Formula  Space group  System  Method  Remark  Result
Ca5Cl12Mg  C2/m, #12  -  r²SCAN+rVV10 shifted to the HSE06 gap  -  RI (λ = 589 nm, ⊥ ab plane) 1.67; refractive index at 589 nm for light polarized along b 1.71; real part of the refractive index for E ∥ a at 589 nm 1.71
C24H28Nd2O26  P-1, #2  -  r²SCAN+rVV10  4f levels left out  energy above the ground-state hull 114 meV/atom; ρ_calc 2.24 g/cm3
Ni6PdPt5  Immm, #71  -  r²SCAN+SOC  -  spin-only saturation magnetization μ₀M_s 0.57 T
Au7Ba2Ge  P-4m2, #115  -  r2SCAN meta-GGA  -  imaginary part of the interband dielectric function at 3 eV 7.4; imaginary part of the interband dielectric function at 5 eV 5.1
lithium (110) (Im-3m) on top of MnIr (110) (P4/mmm), coincidence cell 2  -  -  r²SCAN+rVV10  -  interface separation energy 2.65 J m⁻²; closest atomic contact across the interface 2.56 angstrom; contact potential difference -1.65 eV
C4H6N6O3  C2/c, #15  biaxial ε∥ = -2.4%, (001) plane  r2SCAN meta-GGA  -  orientationally averaged effective hole mass (harmonic average) 3.144 m_0
AlAsGa2Sb2  C222_1, #20  -  r2SCAN meta-GGA  -  average electron effective mass 0.06 m_0
LaO3Sc  P2_1/m, #11  (0 0 1) facet, 6.4-Å-thick slab  r2SCAN meta-GGA  -  specific surface energy 0.68 J m⁻²